When tetragonal BiCaSr<sub>2</sub>N (P4/mmm) is calculated with r2SCAN+rVV10, the nearest-neighbour bond length d(Ca–N) is 2.45 Å, the nearest-neighbour bond length d(Sr–N) is 2.60 Å and the nearest-neighbour bond length d(Sr–Bi) is 3.57 Å. When hexagonal CoGe (P6/mmm) is calculated with hybrid DFT (HSE06), the lowest optical-branch frequency at the BZ center (negative for an imaginary mode) is -54.60 cm⁻¹.